Calculated properties

r²SCAN gives orthorhombic ordered Mg₀.₃₇₅Zn₀.₆₂₅ in Cmmm, No. 65 a colour CIELAB (L*) of 95, a colour CIELAB (a*) of 0.00, a colour CIELAB (b*) of 0.00 and a colour CIELAB (C*) of 0.00.
r²SCAN predicts that tetragonal Rh₄MnHf₅ in P4/mmm, No. 123 has a colour CIELAB (L*) of 73, a colour CIELAB (a*) of 4, a colour CIELAB (b*) of 2 and a colour CIELAB (C*) of 4.
r²SCAN gives hexagonal AlCuYb in P6̄2m, No. 189 a colour CIELAB (L*) of 79, a colour CIELAB (a*) of 2, a colour CIELAB (b*) of 4 and a colour CIELAB (C*) of 5.
r²SCAN gives Y2Pd3Ga4 in Cmce a colour CIELAB (L*) of 80, a colour CIELAB (a*) of 3, a colour CIELAB (b*) of 10 and a colour CIELAB (C*) of 10.
r²SCAN gives TaCoRu in P63/mmc a colour CIELAB (L*) of 81, a colour CIELAB (a*) of -2, a colour CIELAB (b*) of 3 and a colour CIELAB (C*) of 4.
r²SCAN predicts that orthorhombic Al₂ZnSc in Ama2, No. 40 has a colour CIELAB (L*) of 81, a colour CIELAB (a*) of 1, a colour CIELAB (b*) of 3 and a colour CIELAB (C*) of 3.
r²SCAN predicts that Zr6CuZn5 in Immm has a colour CIELAB (L*) of 79, a colour CIELAB (a*) of -1, a colour CIELAB (b*) of 4 and a colour CIELAB (C*) of 5.
r²SCAN gives trigonal In₂AgY₃ in P3̄m1, No. 164 a colour CIELAB (L*) of 78, a colour CIELAB (a*) of 0.00, a colour CIELAB (b*) of 0.00 and a colour CIELAB (C*) of 1.
r2SCAN+U predicts that cubic PtNiBa₂O₆ in Fm3̄m, No. 225 has a colour CIELAB (L*) of 38, a colour CIELAB (a*) of 13, a colour CIELAB (b*) of -16 and a colour CIELAB (C*) of 20.
r²SCAN gives monoclinic Al₇Pd₄Ba₃ in C2/m, No. 12 a colour CIELAB (L*) of 74, a colour CIELAB (a*) of 5, a colour CIELAB (b*) of 7 and a colour CIELAB (C*) of 9.
r²SCAN gives tetragonal CuBa₂IO₆ in I4/mmm, No. 139 a colour CIELAB (L*) of 51, a colour CIELAB (a*) of -4, a colour CIELAB (b*) of 25 and a colour CIELAB (C*) of 25.
r²SCAN predicts that monoclinic Nb₂Ta₂C₃ in C2/m, No. 12 has a colour CIELAB (L*) of 76, a colour CIELAB (a*) of 1, a colour CIELAB (b*) of -1 and a colour CIELAB (C*) of 1.
r²SCAN gives LaMgRuIn3 in Pmma a colour CIELAB (L*) of 79, a colour CIELAB (a*) of 0.00, a colour CIELAB (b*) of 2 and a colour CIELAB (C*) of 2.
r²SCAN gives In2Ga in C2/m a colour CIELAB (L*) of 95, a colour CIELAB (a*) of -1, a colour CIELAB (b*) of -1 and a colour CIELAB (C*) of 1.
r²SCAN gives hexagonal Zn₆ZrY₂ in P6/mmm, No. 191 a colour CIELAB (L*) of 75, a colour CIELAB (a*) of 4, a colour CIELAB (b*) of 11 and a colour CIELAB (C*) of 12.
r²SCAN gives Mg2In in Pnma a colour CIELAB (L*) of 94, a colour CIELAB (a*) of 0.00, a colour CIELAB (b*) of 1 and a colour CIELAB (C*) of 1.
r²SCAN predicts that orthorhombic PdNi₂Si in Cmcm, No. 63 has a colour CIELAB (L*) of 79, a colour CIELAB (a*) of 2, a colour CIELAB (b*) of 6 and a colour CIELAB (C*) of 6.
r²SCAN gives Sc2Pd2Ga3Al in Cm a colour CIELAB (L*) of 78, a colour CIELAB (a*) of 0.00, a colour CIELAB (b*) of 3 and a colour CIELAB (C*) of 3.
r²SCAN gives tetragonal AgPd₃Ca₂As₄ in P4̄m2, No. 115 a colour CIELAB (L*) of 75, a colour CIELAB (a*) of 7, a colour CIELAB (b*) of 27 and a colour CIELAB (C*) of 28.
r²SCAN gives hexagonal NbCaGe₃ in P6₃/mmc, No. 194 a colour CIELAB (L*) of 75, a colour CIELAB (a*) of 2, a colour CIELAB (b*) of 0.00 and a colour CIELAB (C*) of 2.
r²SCAN gives hexagonal IrY₂Si₃ in P6₃/mmc, No. 194 a colour CIELAB (L*) of 74, a colour CIELAB (a*) of 1, a colour CIELAB (b*) of -2 and a colour CIELAB (C*) of 2.
r²SCAN predicts that orthorhombic Al₅IrNiLa in Imm2, No. 44 has a colour CIELAB (L*) of 78, a colour CIELAB (a*) of -1, a colour CIELAB (b*) of 3 and a colour CIELAB (C*) of 3.
r²SCAN gives rhombohedral ZnPtRh₂Sc₄ in R3̄m, No. 166 a colour CIELAB (L*) of 71, a colour CIELAB (a*) of 6, a colour CIELAB (b*) of 16 and a colour CIELAB (C*) of 17.
r²SCAN predicts that orthorhombic AuBa₂Ge in Cmcm, No. 63 has a colour CIELAB (L*) of 65, a colour CIELAB (a*) of 4, a colour CIELAB (b*) of 2 and a colour CIELAB (C*) of 4.
r²SCAN predicts that trigonal Ir₂PbO₆ in P3̄1m, No. 162 has a colour CIELAB (L*) of 48, a colour CIELAB (a*) of 1, a colour CIELAB (b*) of 4 and a colour CIELAB (C*) of 4.
r2SCAN+rVV10 gives LaSn2Sb2 in Cmcm a colour CIELAB (L*) of 83, a colour CIELAB (a*) of -1, a colour CIELAB (b*) of 0.00 and a colour CIELAB (C*) of 1.
r2SCAN+rVV10 gives Sn3P2Se6 in P-3 a colour CIELAB (L*) of 69, a colour CIELAB (a*) of 0.00, a colour CIELAB (b*) of -2 and a colour CIELAB (C*) of 2.
r²SCAN predicts that Ca2Cu2Ga3 in C2/m has a colour CIELAB (L*) of 83, a colour CIELAB (a*) of -3, a colour CIELAB (b*) of 6 and a colour CIELAB (C*) of 7.
r²SCAN predicts that Sr2Mg2Zn3 in C2/m has a colour CIELAB (L*) of 88, a colour CIELAB (a*) of 1, a colour CIELAB (b*) of 4 and a colour CIELAB (C*) of 4.
r²SCAN gives hexagonal Pt₃Pd₂La in P6/mmm, No. 191 a colour CIELAB (L*) of 83, a colour CIELAB (a*) of -1, a colour CIELAB (b*) of 3 and a colour CIELAB (C*) of 3.
r²SCAN gives cubic GaIrRuHf in F4̄3m, No. 216 a colour CIELAB (L*) of 77, a colour CIELAB (a*) of -2, a colour CIELAB (b*) of 11 and a colour CIELAB (C*) of 11.
r²SCAN gives AlB2-type terbium diboride a colour CIELAB (L*) of 64, a colour CIELAB (a*) of 2, a colour CIELAB (b*) of 8 and a colour CIELAB (C*) of 8.